* C2 N4 Zr1 (P4/nbm): r²SCAN+rVV10 density 3.56 g/cm³, energy above competing phases 182 meV/atom, cohesive energy 6.29 eV/atom
* Hg2 Se1 Te3 Zn2 (P3m1): DFT-r2SCAN density 6.765 g/cm³, mean distance to the nearest neighbour 2.633 Å, lattice constant a 4.405 Å, lattice constant c 14.52 Å, mean distance from the Hg site to its 3 nearest neighbours 2.754 Å
* Ra2CeOsO6 (R-3m): DFT-r2SCAN density 8.92 g/cm³, energy above competing phases 30 meV/atom, cohesive energy 5.84 eV/atom
* MnO3 (manganese oxide) (P2/c): DFT-PBEsol density 4.26 g/cm³, energy above competing phases 269 meV/atom, states at Fermi level 0.54 per eV per atom
* La2 O2 Te1 (I4/mmm): r²SCAN+rVV10 density 6.57 g/cm³, energy above competing phases -220 meV/atom, cohesive energy 6.67 eV/atom
* Ca3MgTe4 (calcium magnesium telluride) (Pm-3m): r²SCAN+rVV10 density 4.44 g/cm³, energy above competing phases 45 meV/atom, cohesive energy 3.97 eV/atom
* HfTiMnFe intermetallic (P4mm): DFT-r2SCAN density 8.97 g/cm³
* Ge1 Pd1 Se1 (Pca21): r²SCAN+rVV10 density 7.72 g/cm³, energy above competing phases -32 meV/atom, cohesive energy 4.19 eV/atom
* Al0.7Mg0.24Y0.06O1.38 glass: r²SCAN+rVV10 (remark: a learned potential made the glass) density 3.24 g/cm³
* Y2Sc4SiS5 (C2/m): DFT-PBEsol density 4.03 g/cm³, energy above competing phases 39 meV/atom, states at Fermi level 0.43 per eV per atom
* hafnium silicon aluminum oxynitride glass (Si/(Hf+Si+Al) = 0.19, Al/(Hf+Si+Al) = 0.07, N/(N+O) = 0.48): r²SCAN+rVV10 (remark: a learned potential made the glass) density 8.36 g/cm³
* Ge1 P3 W4 (Pm): SCAN density 12.77 g/cm³, states at Fermi level 0.46 per eV per atom
* V4CrRh intermetallic (Cmmm): DFT-r2SCAN density 7.65 g/cm³, cohesive energy 4.81 eV/atom, states at Fermi level 0.572 per eV per atom
* TaPd2Pt intermetallic (P4/mmm): DFT-r2SCAN density 15.87 g/cm³, mean distance to the nearest neighbour 2.764 Å, lattice constant a 3.909 Å, lattice constant c 4.034 Å, mean distance from the Ta site to its 12 nearest neighbours 2.794 Å
* silicon aluminum oxynitride glass (Al/(Si+Al) = 0.44, N/(N+O) = 0.17): r²SCAN+rVV10 (remark: a learned potential made the glass) density 2.714 g/cm³, Young's modulus 114 GPa, mean coordination of the cations 4.09, mean bond length 1.723 Å, formation energy -2.67 eV/atom
* Ge2 Sc2 Te5 (C2/m): r²SCAN+rVV10 density 5.57 g/cm³, energy above competing phases 50 meV/atom, cohesive energy 4.01 eV/atom
* AgCd3 (P-6m2): DFT-r2SCAN density 9.21 g/cm³, energy above competing phases 20 meV/atom, cohesive energy 1.55 eV/atom, states at Fermi level 0.27 per eV per atom
* Tl2CdO2 (thallium cadmium oxide) (R-3m): DFT-r2SCAN density 9.05 g/cm³, energy above competing phases 18 meV/atom, cohesive energy 3.07 eV/atom
* Mg3 Pb1 Se1 Te3 (Pmm2): DFT-r2SCAN density 4.394 g/cm³, mean distance to the nearest neighbour 2.734 Å, lattice constant a 4.655 Å, lattice constant b 9.095 Å, lattice constant c 6.622 Å, mean distance from the Mg site to its 4 nearest neighbours 2.775 Å
* Mn5Co intermetallic (Cmmm): DFT-r2SCAN density 6.79 g/cm³
* MgLaAgAu intermetallic (R3m): DFT-r2SCAN density 8.211 g/cm³, mean distance to the nearest neighbour 2.906 Å, lattice constant a 4.785 Å, lattice constant c 14.32 Å, mean distance from the Ag site to its 10 nearest neighbours 3.075 Å
* Y2CoAl8 intermetallic (P4/mmm): DFT-r2SCAN density 3.85 g/cm³, energy above competing phases 21 meV/atom, cohesive energy 4.24 eV/atom, states at Fermi level 0.29 per eV per atom
* Ti2ZnGe3 (Amm2): DFT-r2SCAN density 6.68 g/cm³, energy above competing phases 44 meV/atom, cohesive energy 4.13 eV/atom, states at Fermi level 0.47 per eV per atom
* La0.5Ta0.5O2 glass: r²SCAN+rVV10 (remark: a learned potential made the glass) density 7.26 g/cm³
* K3CuF7 (potassium copper fluoride) (P4/mbm): DFT-r2SCAN (remark: elastically unstable) density 3.16 g/cm³
* C1 F2 Gd2 (P-3m1): DFT-r2SCAN density 7.84 g/cm³, energy above competing phases -71 meV/atom, cohesive energy 6.07 eV/atom
* Si0.71Li0.29O1.57 glass: r²SCAN+rVV10 (remark: a learned potential made the glass) density 2.390 g/cm³, Young's modulus 69.364 GPa, mean coordination of the cations 3.919, mean bond length 1.727 Å, formation energy -2.872 eV/atom
* Fe3Se8 (R-3): DFT-r2SCAN density 5.76 g/cm³
* Hg1 Se4 Te1 Zn4 (Imm2): r²SCAN+rVV10 density 6.11 g/cm³, energy above competing phases 50 meV/atom, cohesive energy 2.72 eV/atom
* BaN2 (barium nitride) (C2/c): DFT-r2SCAN density 4.93 g/cm³, energy above competing phases -237 meV/atom, cohesive energy 4.54 eV/atom, states at Fermi level 0.21 per eV per atom
* Ti15TcS32 (titanium technetium sulfide) (Cm): r²SCANh density 3.24 g/cm³, energy above competing phases 30 meV/atom
* HfNbN (hafnium niobium nitride) (P4/mmm): DFT-PBEsol density 11.60 g/cm³, energy above competing phases 22 meV/atom, states at Fermi level 0.61 per eV per atom